Computed values

r2SCAN with spin-orbit coupling gives CaLu₂Se₄ (No. 10) a split-off energy of the valence edge in r2SCAN of 0.428 eV, a spin splitting at the valence edge in r2SCAN of 0.000 meV, a Rashba coefficient of the valence edge in r2SCAN of 0.00 eV Å, a spin splitting at the conduction edge in r2SCAN of 0.000 meV and a Rashba coefficient of the conduction edge in r2SCAN of 0.00 eV Å.
r2SCAN with spin-orbit coupling gives zinc telluride a split-off energy of the valence edge in r2SCAN of 0.869 eV, a spin splitting at the valence edge in r2SCAN of 0.000 meV, a spin splitting at the conduction edge in r2SCAN of 0.000 meV, a Rashba coefficient of the conduction edge in r2SCAN of 0.00 eV Å and a valley splitting of the valence edge in r2SCAN of 0.000 meV.